Computed values

## CuInSiS4 (space group I-4), +1% biaxial strain in the (001) plane
HSE06 results
calculated minimum direct band gap: 2.808 eV

## La2Pd9In (space group Cmmm)
r2SCAN results
unscreened Drude ħω_p: 3.64 eV
minimum Drude plasma frequency over polarization directions: 3.21 eV
lowest plasmon excitation energy: 9.35 eV
localised surface plasmon Q factor (−ε_1/ε_2) for 633 nm light: 0.21
opaque-surface solar absorptance α_sol: 40 %
luminous transmittance of a 10 nm thick film: 23 %

## Ag2GaAlSe4 (space group I-4), Ga on Ag's site, site 2a at 0 0 0, in the growth that favours it most
r2SCAN+rVV10 with HSE06 band edges results
remark: further charges may be stable
defect formation energy with E_F halfway between the VBM and CBM: 1.36 eV

## CaPd₃O₄ (calcium palladium oxide) (space group Pm3̄n, no. 223)
r2SCAN results
bulk modulus: 184 GPa

## Pd-Ni-Bi compound Pd₆NiBi (space group P4/mmm, no. 123), uniaxial strain ε = +2% along [001]
PBEsol+DMFT results
highest long-lived on-site d-electron moment in the paramagnetic (PM) phase: 0.807 Bohr magnetons
highest instantaneous on-site magnetic moment of the d electrons: 1.053 Bohr magnetons

## sodium tetrachloropalladate (Na₂PdCl₄) (space group P4/ncc, no. 130), (1 0 0) surface plane, Cl-terminated, with Na beneath
r2SCAN results
displacement of surface chlorine atoms away from the middle of the slab: -0.03 Å

## BaRh2Zn5 (space group Immm)
r2SCAN results
5p orbital population per Ba atom (occupied states): 6.0
normalized first moment of the occupied Ba 5p projected density of states about E_F: -13.67 eV
4d orbital population per Rh atom (occupied states): 9.0
normalized first moment of the occupied Rh 4d projected density of states about E_F: -2.28 eV
3d orbital population per Zn atom (occupied states): 10
normalized first moment of the occupied Zn 3d projected density of states about E_F: -7.19 eV

## interface between Co(0001) and W-terminated WC(0001)
r2SCAN+rVV10 results
metal–substrate distance: 2.20 Å